Simulation summary

r²SCAN gives the ZnO(0001)–GdB6 interface a γ_int of -2.59 J m⁻².
r²SCAN gives Ba2MgPtO6 (Fm-3m) an interband ε_2 at 0.5 eV of 4.3, an interband ε_2 at 0.75 eV of 3.2, an interband ε_2 at 1 eV of 6.3, an interband ε_2 at 1.25 eV of 4.2, an interband ε_2 at 1.5 eV of 7.0 and an interband ε_2 at 2 eV of 2.2.
r²SCAN gives Ba2LaIrO6 (C2/m) a N_5d(E_F) of Ba in states/(eV·Ba atom) of 0.070, a N_5d(E_F) of La in states/(eV·La atom) of 0.13, a N_4f(E_F) of La in states/(eV·La atom) of 0.046, a N_5d(E_F) of Ir in states/(eV·Ir atom) of 1.89 and a N_2p(E_F) of O in states/(eV·O atom) of 0.19.
GGA-PBEsol gives CsSbO2 (C2/c) an atomic volume of 23 Å³ per atom.
r²SCAN predicts that Sc2Pd2In (Immm) has a bulk resistivity times mean free path along the axis where the product is largest of 42.5 ×10⁻¹⁶ Ω m².
r2SCAN+U gives SrCuF4 (I4/mcm) a bulk elastic modulus of 75 GPa.
r2SCAN+rVV10 predicts that La5PtSb2 (Pbam) has a L* (CIELAB colour) of 70, a CIE a* of 3, a b* of 6 and a metric chroma C*_ab of 7.
r²SCAN gives PdPt6B3 (P1) a N_4d(E_F) of Pd in states/(eV·Pd atom) of 0.42, a N_5d(E_F) of Pt in states/(eV·Pt atom) of 0.33 and a N_2p(E_F) of B in states/(eV·B atom) of 0.20.